{"formula": "AgSeF5", "sg": "Pnma", "xc": "r2SCAN+rVV10 shifted to the HSE06 gap", "n(0)": 1.67, "ε_inf": 2.79, "index of refraction at 589 nm": 1.69, "zero-frequency electronic birefringence Δn(0)": 0.070, "Δn(589 nm)": 0.075, "Vd": 48}
{"formula": "C20H36N2O4", "sg": "P-1", "xc": "r2SCAN+rVV10", "electric field gradient Vzz at N [×10²¹ V/m²]": -9.15, "quadrupole asymmetry parameter for nitrogen": 0.46, "magnitude of CQ(N) [MHz]": 4.52, "position of the highest-frequency peak in the nitrogen NQR spectrum [MHz]": 3.91}
{"formula": "HgCd3F8", "sg": "Pm-3m", "xc": "r2SCAN shifted to the HSE06 gap", "n(0)": 1.64, "ε_inf": 2.67, "index of refraction at 589 nm": 1.65, "Vd": 51, "threshold energy for direct absorption of 1 per micrometer [eV]": 5.17, "theoretical absorption onset relative to the band gap [eV]": 0.98}
{"formula": "Ca3Pb(CO3)4", "sg": "R32", "xc": "r2SCAN shifted to the HSE06 gap", "n⊥c (λ = 589 nm)": 1.78, "index of refraction along c at a wavelength of 589 nm": 1.60}
{"formula": "SrMg2PAs", "sg": "P3m1", "case": "constrained to the CaMg2PAs lattice", "xc": "evGW0@r2SCAN", "theoretical E_gap [eV]": 2.2}
{"formula": "Sr2CaAgN", "sg": "P4/mmm", "xc": "r2SCAN+rVV10", "ε2^inter(3 eV)": 9.0, "ε2^inter(5 eV)": 3.0}
{"formula": "Ti4CSb", "sg": "C2/c", "xc": "DFT (r2SCAN)", "Sb 5p PDOS per atom integrated over occupied states": 3.7, "antimony 5p band centre (filled states only, Fermi level at zero) [eV]": -3.82}
{"formula": "Hf3ScGe4Sb4", "sg": "P-1", "xc": "PET-OMat-S (machine-learned potential)", "K0 [GPa]": 86}